First-principles data

crystal  space group  theory  result
Ta3CrGa2C2  P3m1  r2SCAN+SOC  MAE per unit volume -1.88 MJ/m³; MCA energy -1.3 meV per magnetic atom
NiPt2  I4/mmm  r2SCAN+SOC  MAE per unit volume -7.13 MJ/m³; MCA energy -1.9 meV per magnetic atom; spin magnetization 0.49 T
SrCo3O6  C2/m  r2SCAN+SOC  MAE per unit volume 0.34 MJ/m³; MCA energy 0.26 meV per magnetic atom
FrVI3  P6_3/mmc  r2SCAN+SOC  MAE per unit volume -0.21 MJ/m³; MCA energy -0.26 meV per magnetic atom
MnRh2Zn  Fm-3m  r2SCAN+SOC  MAE per unit volume 2.16 MJ/m³; MCA energy 0.73 meV per magnetic atom
Ti2FeNiIr2Ga2  P-4m2  r2SCAN+SOC  MAE per unit volume 1.47 MJ/m³
Mn(H2PO4)2·2H2O  P2_1/c  r2SCAN+SOC  MAE per unit volume 0.015 MJ/m³; MCA energy 0.018 meV per magnetic atom
antiperovskite Mn3IrN  -  r2SCAN+SOC  MAE per unit volume 9.25 MJ/m³; MCA energy 1.2 meV per magnetic atom
FeRu3Ir4  C2/m  r2SCAN+SOC  MAE per unit volume 1.25 MJ/m³; MCA energy 0.86 meV per magnetic atom
BaAc2MnS5  I4/mcm  r2SCAN+SOC  MAE per unit volume 0.17 MJ/m³; MCA energy 0.24 meV per magnetic atom
Ag2MnSnTe4  I-42m  r2SCAN+SOC  MAE per unit volume 0.057 MJ/m³; MCA energy 0.092 meV per magnetic atom
SrCo2Si  P63/mmc  r2SCAN+SOC  MAE per unit volume -0.82 MJ/m³; MCA energy -0.20 meV per magnetic atom
ordered Hf0.5Zr0.5Co  P4/mmm  r2SCAN+SOC  MAE per unit volume -0.46 MJ/m³; MCA energy -0.094 meV per magnetic atom; spin magnetization 0.34 T
CsMnScSe3  Cmcm  r2SCAN+SOC  MAE per unit volume 0.16 MJ/m³; MCA energy 0.17 meV per magnetic atom
Hf5MoFe4  P4/mmm  r2SCAN+SOC  MAE per unit volume 0.75 MJ/m³; MCA energy 0.19 meV per magnetic atom
V2FeRu3  P4/mmm  r2SCAN+SOC  MAE per unit volume -1.03 MJ/m³; MCA energy -0.51 meV per magnetic atom; spin magnetization 0.52 T
FeRh4CuIn2  P4/mmm  r2SCAN+SOC  MAE per unit volume -0.42 MJ/m³; MCA energy -0.31 meV per magnetic atom; spin magnetization 0.48 T
V2WFe  Pmma  r2SCAN+SOC  MAE per unit volume 2.56 MJ/m³; MCA energy 0.43 meV per magnetic atom; spin magnetization 0.15 T
Bi4VTe7  P-3m1  r2SCAN+SOC  MAE per unit volume -0.075 MJ/m³; spin magnetization 0.09 T
LaCr2C2  I4/mmm  r2SCAN+SOC  MAE per unit volume 0.78 MJ/m³; MCA energy 0.16 meV per magnetic atom
CsCdMnCl6  C2  r2SCAN+SOC  MAE per unit volume 0.24 MJ/m³; MCA energy 0.42 meV per magnetic atom; spin magnetization 0.16 T
CsFeCl4  Pnma  r2SCAN+SOC  MAE per unit volume 0.027 MJ/m³
Mn3GaN  Pm-3m  r2SCAN+SOC  MAE per unit volume -0.57 MJ/m³; MCA energy -0.075 meV per magnetic atom; spin magnetization 0.65 T
LiFeO2  Pna21  r2SCAN+SOC  MAE per unit volume 0.053 MJ/m³; MCA energy 0.015 meV per magnetic atom